First-principles data

| compound | symmetry | method | result | lab value |
|---|---|---|---|---|
| HfCo₂Cu | P4/mmm | r2SCAN+SOC | MAE density 1.80 MJ/m³; magnetic anisotropy energy (MAE) 0.29 meV per magnetic atom; spin magnetisation 0.20 T | - |
| MnAu₄ | C2/m | r2SCAN+SOC | MAE density 0.090 MJ/m³; spin magnetisation 0.59 T | MnAu4 (I4/m): saturation moment per atom 0.83 μB (macroscopic magnetization); MnAu4 (Ni4Mo type (ordered), I4/m): magnetic anisotropy constant 0.3 MJ/m³ (single crystal, 0 K, uniaxial, easy axis c, at absolute zero, twinned crystal, torque method) |
| YScMn₂Ge₂C | Cm | r2SCAN+SOC | MAE density 0.075 MJ/m³; magnetic anisotropy energy (MAE) 0.027 meV per magnetic atom | - |
| TaNb₂Fe | I4/mmm | r2SCAN+SOC | MAE density 1.84 MJ/m³; magnetic anisotropy energy (MAE) 0.75 meV per magnetic atom | - |
| Cr2NiIr9 | P4/mmm | r2SCAN+SOC | MAE density -3.07 MJ/m³; magnetic anisotropy energy (MAE) -1.0 meV per magnetic atom; spin magnetisation 0.09 T | - |
| Ti3CoPd2 | P4/mmm | r2SCAN+SOC | MAE density -0.11 MJ/m³; magnetic anisotropy energy (MAE) -0.030 meV per magnetic atom; spin magnetisation 0.26 T | - |
| CrPd₅As | P4/mmm | r2SCAN+SOC | MAE density 0.22 MJ/m³; magnetic anisotropy energy (MAE) 0.15 meV per magnetic atom | - |
| Sc₂MnPdC | P4/mmm | r2SCAN+SOC | MAE density -0.35 MJ/m³; magnetic anisotropy energy (MAE) -0.17 meV per magnetic atom | - |
| NiPdPt2 | R-3m | r2SCAN+SOC | MAE density 5.99 MJ/m³; magnetic anisotropy energy (MAE) 2.1 meV per magnetic atom; anisotropy field Ba 39 T; magnetic hardness parameter κ 7.13; theoretical maximum energy product 29 kJ/m³; spin magnetisation 0.38 T | - |
| Fe₂Pd₃Pt₂ | C2/m | r2SCAN+SOC | MAE density 1.21 MJ/m³; magnetic anisotropy energy (MAE) 0.38 meV per magnetic atom; anisotropy field Ba 3.2 T; magnetic hardness parameter κ 1.28; theoretical maximum energy product 185 kJ/m³; spin magnetisation 0.96 T | - |
| LaVO3 | Imma | r2SCAN+SOC | MAE density 0.081 MJ/m³; magnetic anisotropy energy (MAE) 0.031 meV per magnetic atom | - |
| MnVF₄ | Cmmm | r2SCAN+SOC | MAE density 0.23 MJ/m³; magnetic anisotropy energy (MAE) 0.055 meV per magnetic atom; anisotropy field Ba 1.9 T; magnetic hardness parameter κ 1.77; theoretical maximum energy product 18 kJ/m³; spin magnetisation 0.30 T | - |
| Fe₆AlGe | P4/mmm | r2SCAN+SOC | MAE density 1.98 MJ/m³; magnetic anisotropy energy (MAE) 0.20 meV per magnetic atom; anisotropy field Ba 2.7 T; magnetic hardness parameter κ 0.87; theoretical maximum energy product 652 kJ/m³; spin magnetisation 1.81 T | - |
| MgCrRu2 | P4/mmm | r2SCAN+SOC | MAE density 1.16 MJ/m³; magnetic anisotropy energy (MAE) 0.40 meV per magnetic atom | - |
| Pd₅Au | C2/m | r2SCAN+SOC | MAE density 0.12 MJ/m³; spin magnetisation 0.22 T | - |
| Ni₅Cu₂Zn₂ | P1̄ | r2SCAN+SOC | MAE density 0.25 MJ/m³; magnetic anisotropy energy (MAE) 0.040 meV per magnetic atom; spin magnetisation 0.17 T | - |